{"compound": "Ga₃AlO₆", "space_group": "P2₁/m, no. 11", "method": "HSE06 hybrid DFT", "cell volume [Å³]": 203.8, "number of formula units Z": 2, "volume per atom [Å³]": 10.19}
{"compound": "BaIrGe", "space_group": "P2₁3, no. 198", "method": "r2SCAN meta-GGA", "cell volume [Å³]": 308.6, "number of atoms in the cell": 12}
{"compound": "SrAgI₃Br₃", "space_group": "P1, no. 1", "method": "PET-OMAD-S (machine-learned potential)", "cell volume [Å³]": 318.1, "number of formula units Z": 1}
{"compound": "CaPdPtGa₂", "space_group": "I4̄m2, no. 119", "method": "PET-OMat-S (machine-learned potential)", "cell volume (10 atoms) [Å³]": 191.4}
{"compound": "Fe₂Co₃Pt₇Mn₂", "space_group": "P4mm, no. 99", "method": "DFT (PBEsol)", "cell volume [Å³]": 188.1, "number of atoms in the cell": 14}
{"compound": "Li₂BaSiS₄", "space_group": "I4̄2m, no. 121", "method": "PET-MAD-S 1.6 (machine-learned potential)", "cell volume [Å³]": 350.5, "number of formula units Z": 2}
{"compound": "GeSb₃AsTe₄", "space_group": "Cm, no. 8", "method": "r2SCAN+D4", "cell volume (Z = 2) [Å³]": 542.5}
{"compound": "NbMo₃CN₃", "space_group": "P3m1, no. 156", "method": "r2SCAN meta-GGA", "cell volume (8 atoms) [Å³]": 82.37}
{"compound": "TiWB₂", "space_group": "Amm2, no. 38", "method": "DFT (PBEsol)", "cell volume (Z = 2) [Å³]": 80.83}
{"compound": "NbW₃S₃Se₅", "space_group": "P3m1, no. 156", "method": "r2SCAN+D3(BJ)", "cell volume [Å³]": 238.0, "number of atoms in the cell": 12, "volume per atom [Å³]": 19.83}
{"compound": "ordered PbTe₀.₅S₀.₅", "space_group": "P4/mmm, no. 123", "method": "DFT (PBE)", "cell volume (4 atoms) [Å³]": 128.1}
{"compound": "Sc₂Al₃F₁₅", "space_group": "P6̄m2, no. 187", "method": "r2SCAN meta-GGA", "cell volume (Z = 1) [Å³]": 357.4, "volume per atom [Å³]": 17.87}
{"compound": "La₂O₂(CO₃)", "space_group": "Ama2, no. 40", "method": "DFT (PBE)", "cell volume (32 atoms) [Å³]": 468.2}
{"compound": "In2Al4As3P3", "space_group": "P3m1", "method": "PET-OMat-S (machine-learned potential)", "cell volume (Z = 1) [Å³]": 287.5, "volume per atom [Å³]": 23.96}
{"compound": "Li2ReO3", "space_group": "R-3c", "method": "r2SCAN meta-GGA", "cell volume (hexagonal axes) [Å³]": 315.7, "number of atoms in the cell": 36, "volume per atom [Å³]": 8.770}
{"compound": "Pd₂CuSn", "space_group": "Pmm2, no. 25", "method": "vdW-DF-cx", "cell volume [Å³]": 123.6, "number of formula units Z": 2}
{"compound": "Ti2CrPt", "space_group": "Fm-3m", "method": "DFT (PBEsol)", "cell volume [Å³]": 226.5, "number of atoms in the cell": 16}
{"compound": "HfTi₃CN₃", "space_group": "Pm3̄m, no. 221", "method": "r2SCAN meta-GGA", "cell volume [Å³]": 81.92, "number of atoms in the cell": 8}
{"compound": "CaLaTa₂N₄", "space_group": "P2/m, no. 10", "method": "DFT (PBE)", "cell volume (8 atoms) [Å³]": 103.4}
{"compound": "HfZr₂As₄", "space_group": "I4̄2d, no. 122", "method": "PET-OMAD-S (machine-learned potential)", "cell volume (Z = 4) [Å³]": 526.8, "volume per atom [Å³]": 18.81}
{"compound": "t-LaVO₄", "method": "SevenNet-l3i5 (machine-learned potential)", "cell volume [Å³]": 374.7, "number of formula units Z": 4}
{"compound": "Pt₃Sn₄", "space_group": "P6₃/mmc, no. 194", "method": "r2SCAN meta-GGA", "cell volume [Å³]": 318.2, "number of formula units Z": 2}
{"compound": "GdAl₂", "space_group": "Fd3̄m, no. 227", "method": "DFT (PBEsol)", "cell volume (Z = 8) [Å³]": 480.2}
{"compound": "KTl₂MnBr₆", "space_group": "P1̄, no. 2", "method": "r2SCAN+U+rVV10", "cell volume (10 atoms) [Å³]": 325.5, "volume per atom [Å³]": 32.55}
{"compound": "beta-Sr₂GeN₂", "method": "r2SCAN meta-GGA", "cell volume (Z = 8) [Å³]": 752.0, "volume per atom [Å³]": 18.80}
{"compound": "CsCl-type CaPd", "method": "PET-OMat-S (machine-learned potential)", "cell volume (2 atoms) [Å³]": 44.38}
{"compound": "NbWCrSi₆", "space_group": "I4mm, no. 107", "method": "PET-OMat-S (machine-learned potential)", "cell volume (18 atoms) [Å³]": 243.3, "volume per atom [Å³]": 13.51}
{"compound": "Sr₂PdLi", "space_group": "P4/mmm, no. 123", "method": "PET-MAD-S 1.6 (machine-learned potential)", "cell volume [Å³]": 121.3, "number of atoms in the cell": 4, "volume per atom [Å³]": 30.34}
{"compound": "V₄Si₃Ge", "space_group": "Pmmm, no. 47", "method": "DFT (PBE)", "cell volume [Å³]": 107.1, "number of formula units Z": 1}
{"compound": "LaYS4", "space_group": "Aea2", "method": "r2SCAN+rVV10", "cell volume [Å³]": 504.2, "number of atoms in the cell": 24}
{"compound": "TaWMoRh", "space_group": "F4̄3m, no. 216", "method": "vdW-DF-cx", "cell volume (Z = 4) [Å³]": 251.2}
{"compound": "MgTaO", "space_group": "C2/m, no. 12", "method": "r2SCAN meta-GGA", "cell volume [Å³]": 1927, "number of atoms in the cell": 156}